Calculations on Cr3TeI7 (P3m1) with r²SCAN+U+rVV10 yield a Vzz at the Cr nucleus of -1.35 ×10²¹ V/m², an electric field gradient asymmetry η at the chromium nucleus of 0.07, an absolute value of the nuclear quadrupole coupling constant of chromium of 4.89 MHz, a frequency of the uppermost Cr NQR line of 2.45 MHz, a Vzz at the Te nucleus of -6.53 ×10²¹ V/m² and an electric field gradient asymmetry η at the tellurium nucleus of 0.00.

Calculations on Gd2Si2O7 (P21/c) (evaluated at temperature T = 600 K) with DFT (r2SCAN) yield a lattice thermal conductivity along the a axis within a single 100 nm grain of 1.9 W/m·K, a grain-interior phonon thermal conductivity parallel to b at 100 nm grain size of 1.9 W/m·K and a c-axis lattice thermal conductivity of a single 100 nm grain of 2.0 W/m·K.

With DFT (r2SCAN), we obtain for Tm2Pd2Pb (P4/mbm) (remark: metallic, and in good metals electrons carry most of the heat) an electronic contribution to the thermal conductivity at 300 K (Wiedemann–Franz law) of 30 W/m·K, a ratio of bulk to shear moduli (K/G) of 2.94, a vl of 3.44 km s⁻¹, a transverse sound velocity of 1.66 km s⁻¹, an average sound velocity of 1.87 km s⁻¹, a Debye temperature (ΘD) of 200 K and an amorphous limit of the lattice thermal conductivity of 0.49 W/m·K.

Calculations on Y4Ni3RuSi4 (P-4m2) with DFT (r2SCAN) (remark: metallic, and in good metals electrons carry most of the heat) yield a ratio of bulk to shear moduli (K/G) of 1.77, a vl of 5.56 km s⁻¹, a transverse sound velocity of 3.16 km s⁻¹, an average sound velocity of 3.51 km s⁻¹, a Debye temperature (ΘD) of 399 K and an amorphous limit of the lattice thermal conductivity of 0.96 W/m·K.

With hybrid DFT (HSE06), we obtain for the point defect Re_Si in fluorite-type NiSi2 (1 out of 32) (remark: doubtful: it includes the strain energy of another functional's geometry) an energy of substitution of 0.84 eV.

Calculations on Ta3NbPd4 (I4/mmm) with DFT-PBEsol yield a B0 of 226 GPa.

With rev-vdW-DF2, we obtain for SnSH2 (Cm) (using the GeSH2 cell parameters) a lowest optical phonon frequency at Γ (imaginary shown as negative) of 92.82 1/cm.

Calculations on Y3Ag3Ga8 (Immm) with DFT (r2SCAN) yield an intensity reflection coefficient at 450 nm of 59 %, an intensity reflection coefficient at 550 nm of 59 %, an intensity reflection coefficient at 633 nm of 61 % and an intensity reflection coefficient at 650 nm of 61 %.

Calculations on Cu3Zn (P4/mmm) with PET-OMAD-S (machine-learned potential) yield a ΔEf of -0.05 eV per atom. When Cu3Zn (phase not stated) is measured, the formation enthalpy is -30.1 kJ/mol (298 K).

Calculations on La3CF5 (C2/c) with hybrid DFT (HSE06) yield a computed band gap of 3.14 eV.

With DFT (r2SCAN), we obtain for Ni4RhPt5 (P4/mmm) a μ0M of 0.58 T and a spin polarization at the Fermi level of -56 %.

With r²SCAN+rVV10, we obtain for Au2O3Se3S (P1) a V/N of 20.2 A^3/atom.